Simulation summary

When NbPd2 (Fmmm) is calculated with PET-MAD-S 1.6 (machine-learned potential), the volume of the conventional unit cell is 191.0 Å³ and the number of atoms in the cell is 12.
When orthorhombic AlB₃N₄ (Imm2) is calculated with PET-OMat-S+D3(BJ) (machine-learned potential), the cell volume is 169.8 Å³ and the number of atoms in the cell is 16.
We ran PBEsol+U on 3R-ScCuO₂ and found that its unit-cell volume (hexagonal axes) is 150.6 Å³ and its number of atoms in the cell is 12.
We ran GGA-PBEsol on tetragonal Sr₄TeSe₃ (I4/mmm) and found that its unit cell volume is 1006 Å³ and its number of formula units Z is 4.
When tetragonal ZrO₂ is calculated with MACE-MPA-0+D3(BJ) (machine-learned potential), the volume of the unit cell is 69.18 Å³ and the number of atoms in the cell is 6.
We ran SevenNet-l3i5 (machine-learned potential) on cubic Nb₃S (Pm3̄n) and found that its unit-cell volume is 131.9 Å³ and its number of atoms in the cell is 8.
When triclinic MoO (P1̄) is calculated with r²SCAN, the unit cell volume (16 atoms) is 188.2 Å³ and the volume per atom is 11.76 Å³.
When cubic KBaHfNbO₆ (F4̄3m) is calculated with MACE-MPA-0 (machine-learned potential), the cell volume (Z = 4) is 565.7 Å³.
When tetragonal LiAlGeTe₄ (I4̄) is calculated with r²SCAN, the cell volume V (Z = 2) is 459.9 Å³.
We ran GGA-PBEsol on cubic Ti (Fm3̄m) and found that its volume of the unit cell is 66.75 Å³ and its number of atoms in the cell is 4.
We ran HSE06 on trigonal Hg₃SSe₂ (P3m1) and found that its conventional cell volume is 341.1 Å³, its number of atoms in the cell is 12 and its volume per atom is 28.42 Å³.
We ran HSE06 on PtHg2Zn3 (P4/mmm) and found that its cell volume V (6 atoms) is 104.9 Å³.
We ran r²SCAN+rVV10 on monoclinic Sr₃AlN₃ (P2₁/c) and found that its cell volume (56 atoms) is 929.6 Å³.
When 6H-BaGeO₃ is calculated with r²SCAN, the unit cell volume (Z = 6) is 372.6 Å³.
We ran MACE-MPA-0 (machine-learned potential) on C14 YOs₂ (P6₃/mmc) and found that its conventional cell volume is 218.1 Å³ and its number of atoms in the cell is 12.
We ran GGA-PBE on cubic Eu₂Si₄N₇ (F4̄3m) and found that its unit cell volume is 641.2 Å³, its number of formula units Z is 4 and its volume per atom is 12.33 Å³.
We ran rev-vdW-DF2 on monoclinic SnGeSe₂ (P2₁/m) and found that its unit cell volume is 205.0 Å³ and its number of formula units Z is 2.
We ran HSE06 on Mn5Rh (P-62m) and found that its unit cell volume is 64.23 Å³ and its number of atoms in the cell is 6.
When orthorhombic MgAu₃ (Pmmn) is calculated with r²SCAN, the cell volume V is 138.5 Å³, the number of atoms in the cell is 8 and the volume per atom is 17.32 Å³.
We ran GGA-PBE on orthorhombic Ti₂Ni (Fddd) and found that its volume of the conventional unit cell (48 atoms) is 719.5 Å³ and its volume per atom is 14.99 Å³.
We ran r²SCAN on tetragonal PtAuCuIn (I4̄m2) and found that its unit cell volume (8 atoms) is 128.4 Å³.
When Nb₂CGe MAX phase (P6₃/mmc) is calculated with r²SCAN, the unit cell volume (8 atoms) is 114.9 Å³.
When orthorhombic NiPt₂AgAl₄ (Pmmm) is calculated with MACE-MPA-0 (machine-learned potential) (remark: doubtful: it relaxed to a cell whose proportions differ from the given one's by over 8%), the cell volume V (8 atoms) is 114.5 Å³.
When BaCaMg4N4 (P-3m1) is calculated with r²SCAN, the unit-cell volume is 143.3 Å³ and the number of atoms in the cell is 10.
We ran PET-OMAD-S (machine-learned potential) on orthorhombic ordered NbAs₀.₅P₀.₅ (Imm2) and found that its cell volume (8 atoms) is 131.1 Å³.
When monoclinic VWRu₂Ni₄Si₁₀ (C2) is calculated with r²SCAN, the unit-cell volume (Z = 2) is 503.1 Å³.
When tetragonal Mg₂YCP (P4mm) is calculated with PET-OMAD-S (machine-learned potential), the unit cell volume (5 atoms) is 88.92 Å³ and the volume per atom is 17.78 Å³.
We ran MACE-MPA-0 (machine-learned potential) on tetragonal Fe₂Co₃Ni₃ (P4mm) and found that its volume of the conventional unit cell (Z = 1) is 89.98 Å³.
When orthorhombic FeB (Cmcm) is calculated with r²SCAN+rVV10, the cell volume (Z = 4) is 64.00 Å³.
We ran r²SCAN on Ga5AlN2P4 (P3m1) and found that its conventional cell volume is 206.6 Å³ and its number of formula units Z is 1.
When hexagonal KZnAs (P6₃/mmc) is calculated with vdW-DF-cx, the unit cell volume is 154.3 Å³, the number of atoms in the cell is 6 and the volume per atom is 25.72 Å³.
We ran r²SCAN on hexagonal PtBi₂ (P6₃/mmc) and found that its unit cell volume is 182.9 Å³, its number of formula units Z is 2 and its volume per atom is 30.48 Å³.